DFT results

r²SCAN+U+rVV10 gives PbMnVCl6 (P-31c) a unit cell volume of 450.0 Å³, a number of atoms in the cell of 18 and a volume per atom of 25.00 Å³.
r²SCAN predicts that inverse perovskite Sc3AlN has a cell volume of 85.40 Å³, a number of formula units Z of 1 and a volume per atom of 17.08 Å³.
SevenNet-l3i5 (machine-learned potential) gives Hf4ZrSnN8 (Amm2) a volume of the conventional unit cell of 341.5 Å³ and a number of formula units Z of 2.
r²SCAN+rVV10 gives C3H8ClNO2 (P21/c) a unit-cell volume (Z = 4) of 550.8 Å³ and a volume per atom of 9.180 Å³.
mBEEF gives Sr2CdO3 (Immm) a volume of the unit cell of 201.4 Å³ and a number of atoms in the cell of 12.
r²SCAN+U gives LiAlVF6 (P-31c) a volume of the conventional unit cell (18 atoms) of 194.6 Å³ and a volume per atom of 10.81 Å³.
r²SCAN gives Mg2Pt3Al5 (Cmc21) a cell volume V of 663.2 Å³ and a number of formula units Z of 4.
r²SCAN predicts that GdU2O6F (Aem2) has a cell volume (Z = 4) of 492.8 Å³.
GGA-PBEsol predicts that Ca3YNP2 (Immm) has a cell volume V of 303.4 Å³ and a number of formula units Z of 2.
GGA-PBEsol gives HfNiGe (F-43m) a unit-cell volume (Z = 4) of 193.4 Å³.
r²SCAN gives Sn3InO (Cmcm) a cell volume (Z = 4) of 451.8 Å³ and a volume per atom of 22.59 Å³.
rev-vdW-DF2 predicts that 1T-PdTe2 has a cell volume of 74.24 Å³, a number of atoms in the cell of 3 and a volume per atom of 24.75 Å³.
MACE-MPA-0 (machine-learned potential) predicts that ScIn3O6 (R32) has a volume of the unit cell (hexagonal axes, Z = 6) of 776.5 Å³.
r²SCAN gives Zr2Fe3Zn (P63/mmc) a unit cell volume (Z = 2) of 180.8 Å³ and a volume per atom of 15.07 Å³.
r²SCAN predicts that Ti2OsO6 (Pmma) has a unit cell volume of 380.2 Å³ and a number of atoms in the cell of 36.
DFT-LDA predicts that LiAlS2 (R-3m) has a volume of the conventional unit cell (hexagonal axes) of 182.5 Å³ and a number of atoms in the cell of 12.
GGA-PBEsol gives alpha-Sn (Fd-3m) a unit cell volume of 278.3 Å³ and a number of atoms in the cell of 8.
PBE+D3(BJ) gives PtS2 (P-3m1) a unit cell volume (3 atoms) of 51.77 Å³.
GGA-PBE gives La2NiTiO6 (P21/m) a volume of the unit cell (Z = 2) of 248.0 Å³.
r²SCAN gives SrMgSnO4 (Pmc21) a cell volume of 341.9 Å³ and a number of atoms in the cell of 28.
GGA-PBEsol predicts that CdAl7 (Fm-3m) has a unit-cell volume of 543.2 Å³, a number of atoms in the cell of 32 and a volume per atom of 16.97 Å³.
PET-OMATPES (a learned potential that was trained on r²SCAN), at its own relaxed structure and not DFT's predicts that baryte (BaSO4) has a cell volume of 345.8 Å³, a number of atoms in the cell of 24 and a volume per atom of 14.41 Å³.
N12 predicts that ordered Mg0.5Hg0.5S (Cm) has a unit cell volume of 378.4 Å³ and a number of atoms in the cell of 16.
r²SCAN predicts that Sc4FeGa (P-1) has a volume of the unit cell of 248.6 Å³ and a number of formula units Z of 2.
PET-OMat-S (machine-learned potential) predicts that InGaAlN3 (Pmm2) has a volume of the unit cell (12 atoms) of 151.9 Å³.
vdW-DF3-opt2 predicts that Tl2NbBr2I4 (I4/mmm) has a cell volume of 625.2 Å³ and a number of atoms in the cell of 18.
r²SCAN+rVV10 predicts that Sc7Ge2Te2 (Imm2) has a conventional cell volume of 488.4 Å³ and a number of formula units Z of 2.
EAM (force field) gives Fe2Co3Ni3 (P4mm) a unit cell volume of 89.40 Å³ and a number of formula units Z of 1.
HSE gives ordered CuGa0.5Al0.5OSe (C2) a unit cell volume (16 atoms) of 271.0 Å³ and a volume per atom of 16.94 Å³.
r²SCAN+rVV10 gives ordered WTe0.5Se1.5 (Pm) a unit cell volume of 269.2 Å³, a number of atoms in the cell of 12 and a volume per atom of 22.43 Å³.
r²SCAN gives BiFeO4 (I41md) a cell volume (24 atoms) of 290.2 Å³ and a volume per atom of 12.09 Å³.
HSEsol predicts that Na7Li4Cu3SnTe9 (C2221) has a volume of the conventional unit cell (Z = 4) of 2436 Å³.